{"formula": "amorphous Hf52Si48 oxide", "xc": "r2SCAN+rVV10", "remark": "a learned potential made the glass", "mass density ρ_m [g cm⁻³]": 5.712, "elastic modulus [GPa]": 94.178, "average cation coordination number": 5.070, "average nearest-neighbor bond length [angstrom]": 1.912, "formation energy [eV per atom]": -3.306}
{"formula": "non-crystalline In–Ga–O (32 at.% In, 8 at.% Ga and 60 at.% O)", "xc": "r2SCAN+rVV10", "remark": "a learned potential made the glass", "mass density ρ_m [g cm⁻³]": 6.621, "elastic modulus [GPa]": 106.297, "average cation coordination number": 5.450, "average nearest-neighbor bond length [angstrom]": 2.117, "formation energy [eV per atom]": -1.825}
{"formula": "MgHgGa₃As₃Se₂", "sg": "Cm", "xc": "r2SCAN+rVV10", "mass per unit volume [g cm⁻³]": 5.58, "E_coh [eV per atom]": 3.19}
{"formula": "Ge₃O₅", "sg": "Pmmn", "xc": "DFT (r2SCAN)", "mass per unit volume [g cm⁻³]": 4.58, "energy relative to competing phases [meV/atom]": 170, "E_coh [eV per atom]": 4.76}
{"formula": "ScIr₃B₂", "sg": "P6/mmm", "xc": "DFT (r2SCAN)", "mass per unit volume [g cm⁻³]": 13.85, "energy relative to competing phases [meV/atom]": 59, "E_coh [eV per atom]": 6.96, "N(E_F) [per eV per atom]": 0.14}
{"formula": "GaCrMoTe4", "sg": "P3m1", "xc": "r2SCAN+rVV10", "mass per unit volume [g cm⁻³]": 6.67, "energy relative to competing phases [meV/atom]": 65, "N(E_F) [per eV per atom]": 0.21}
{"formula": "Ta3Sn", "sg": "Cmcm", "xc": "DFT (PBEsol)", "mass per unit volume [g cm⁻³]": 14.60, "energy relative to competing phases [meV/atom]": 91, "N(E_F) [per eV per atom]": 0.47}
{"formula": "CuAlP₂Se₆", "sg": "R3", "xc": "DFT (r2SCAN)", "mass per unit volume [g cm⁻³]": 4.29, "energy relative to competing phases [meV/atom]": -6, "E_coh [eV per atom]": 3.31}
{"formula": "Ga2GeTe4", "sg": "P1", "xc": "r2SCAN+rVV10", "mass per unit volume [g cm⁻³]": 5.70, "energy relative to competing phases [meV/atom]": 15, "E_coh [eV per atom]": 3.16}
{"formula": "Ba₃Lu₂O₆", "sg": "I4/mmm", "xc": "DFT (r2SCAN)", "mass per unit volume [g cm⁻³]": 7.20, "energy relative to competing phases [meV/atom]": 16, "E_coh [eV per atom]": 6.16}
{"formula": "NaCl-type AgF", "xc": "DFT (r2SCAN)", "mass per unit volume [g cm⁻³]": 7.07, "E_coh [eV per atom]": 3.01, "observed": "density = 7.076 g/cm³ (293 K), cohesive energy = 571 kJ/mol (heats of formation)"}
{"formula": "Mn₂F₅", "sg": "P1̄", "xc": "r2SCAN+U", "mass per unit volume [g cm⁻³]": 3.65, "energy relative to competing phases [meV/atom]": -5, "observed": "Mn2F5 (phase not stated): density = 3.93 g/cm³ (powder, X-ray density from the cell, X-ray diffraction)"}
{"formula": "Ca2TiO4", "sg": "I4/mmm", "xc": "r2SCAN+rVV10", "mass per unit volume [g cm⁻³]": 3.71, "energy relative to competing phases [meV/atom]": 43, "E_coh [eV per atom]": 6.37}
{"formula": "Hf₅NiSb₃", "sg": "P6₃/mcm", "xc": "DFT (r2SCAN)", "mass per unit volume [g cm⁻³]": 12.17, "energy relative to competing phases [meV/atom]": 11, "E_coh [eV per atom]": 5.48, "N(E_F) [per eV per atom]": 0.60}
{"formula": "tetragonal SrTiO₃", "xc": "r2SCAN+U", "mass per unit volume [g cm⁻³]": 5.10, "energy relative to competing phases [meV/atom]": -47, "observed": "SrTiO3 (Pm-3m): density = 5.13 g/cm³ (synthetic)"}
{"formula": "Sr₃Al₃N₅", "sg": "P1̄", "xc": "DFT (r2SCAN)", "mass per unit volume [g cm⁻³]": 4.26, "energy relative to competing phases [meV/atom]": -3, "E_coh [eV per atom]": 4.94}
{"formula": "PrOs", "sg": "Pnma", "xc": "DFT (r2SCAN)", "mass per unit volume [g cm⁻³]": 10.61, "energy relative to competing phases [meV/atom]": 33, "N(E_F) [per eV per atom]": 0.61}
{"formula": "amorphous As27Ge25Ga18Se30", "xc": "r2SCAN+rVV10", "remark": "a learned potential made the glass", "mass density ρ_m [g cm⁻³]": 4.940, "elastic modulus [GPa]": 43.8, "average coordination number": 3.33, "average nearest-neighbor bond length [angstrom]": 2.477, "formation energy [eV per atom]": -0.176}
{"formula": "Sn₄Se₃S₃", "sg": "P2/m", "xc": "rVV10", "mass per unit volume [g cm⁻³]": 5.243, "average nearest-neighbour interatomic distance [angstrom]": 2.751, "a-axis length [angstrom]": 6.962, "unit cell dimension b [angstrom]": 4.030, "c lattice constant [angstrom]": 9.390, "∠(a, c) of the conventional cell [deg]": 103.8}
{"formula": "NaAuS", "sg": "Ccc2", "xc": "DFT (PBEsol)", "mass per unit volume [g cm⁻³]": 6.13, "energy relative to competing phases [meV/atom]": -6}
{"formula": "non-crystalline GeSiTeSe (atomic ratio Ge:Si:Te:Se = 35:15:11:39)", "xc": "a learned potential", "ρ_mass [g cm⁻³]": 4.280, "number density [atoms/nm³]": 34.61, "average coordination number": 3.021}
{"formula": "K₃Ag₂AuAs₂", "sg": "P1", "xc": "hybrid DFT (HSE06)", "mass per unit volume [g cm⁻³]": 4.963, "average nearest-neighbour interatomic distance [angstrom]": 2.883, "a-axis length [angstrom]": 6.078, "unit cell dimension b [angstrom]": 7.921, "c lattice constant [angstrom]": 9.935}
{"formula": "Ba₂AlH₇", "sg": "C2/c", "xc": "r2SCAN+rVV10", "mass per unit volume [g cm⁻³]": 3.71, "energy relative to competing phases [meV/atom]": -30, "E_coh [eV per atom]": 3.01}
{"formula": "NdCoGa", "sg": "Pnma", "xc": "DFT (r2SCAN)", "mass per unit volume [g cm⁻³]": 7.77, "energy relative to competing phases [meV/atom]": 75, "N(E_F) [per eV per atom]": 0.53}
{"formula": "Pb₂GeSiP₄", "sg": "I4̄", "xc": "DFT (r2SCAN)", "mass per unit volume [g cm⁻³]": 5.706, "average nearest-neighbour interatomic distance [angstrom]": 2.431, "a-axis length [angstrom]": 6.733, "c lattice constant [angstrom]": 8.204, "avg. NN distance at the Pb site (4 neighbors) [angstrom]": 2.966}
{"formula": "Sc2PdGa2", "sg": "P4/mbm", "xc": "DFT (r2SCAN)", "mass per unit volume [g cm⁻³]": 6.181, "average nearest-neighbour interatomic distance [angstrom]": 2.632, "a-axis length [angstrom]": 6.676, "c lattice constant [angstrom]": 4.048, "avg. NN distance at the Pd site (4 neighbors) [angstrom]": 2.601}
{"formula": "Pb4Sn3Se7", "sg": "R3m", "xc": "DFT (r2SCAN)", "mass per unit volume [g cm⁻³]": 7.221, "average nearest-neighbour interatomic distance [angstrom]": 3.039, "a-axis length [angstrom]": 4.320, "c lattice constant [angstrom]": 74.17, "avg. NN distance at the Se site (6 neighbors) [angstrom]": 3.056}
{"formula": "Mg2ZrAlB8", "sg": "P6/mmm", "xc": "DFT (r2SCAN)", "mass per unit volume [g cm⁻³]": 3.70, "energy relative to competing phases [meV/atom]": 16, "E_coh [eV per atom]": 5.57, "N(E_F) [per eV per atom]": 0.12}
{"formula": "Ga₂In₃BAsSb₅", "sg": "Pmm2", "xc": "DFT (r2SCAN)", "mass per unit volume [g cm⁻³]": 5.645, "average nearest-neighbour interatomic distance [angstrom]": 2.544, "a-axis length [angstrom]": 4.307, "unit cell dimension b [angstrom]": 12.92, "c lattice constant [angstrom]": 6.230, "avg. distance from B to its 4 NNs [angstrom]": 2.402}
{"formula": "Cu₃CdSbS₅", "sg": "Pmn2₁", "xc": "r2SCAN+rVV10", "mass per unit volume [g cm⁻³]": 4.82, "energy relative to competing phases [meV/atom]": 40, "E_coh [eV per atom]": 3.57, "N(E_F) [per eV per atom]": 0.04}
{"formula": "non-crystalline Hf–Zr–O–N (20.8 at.% Hf, 17.7 at.% Zr, 30.8 at.% O and 30.8 at.% N)", "xc": "r2SCAN+rVV10", "remark": "a learned potential made the glass", "dens. [g cm⁻³]": 8.06}
{"formula": "HfNi₄As₄", "sg": "I4/mmm", "xc": "r2SCAN+rVV10", "mass per unit volume [g cm⁻³]": 8.30, "energy relative to competing phases [meV/atom]": 311, "E_coh [eV per atom]": 4.50, "N(E_F) [per eV per atom]": 0.62}